rhombohedral CaHfAsP (R3m, rhombohedral) by DFT (r2SCAN) (remark: metallic, and in good metals electrons carry most of the heat) => Pugh's ratio B/G 1.43, speed of longitudinal sound waves 5.10 km s⁻¹, shear sound velocity 3.07 km s⁻¹, average acoustic velocity 3.40 km s⁻¹, Debye temperature 362 K, κph,min 0.80 W/m·K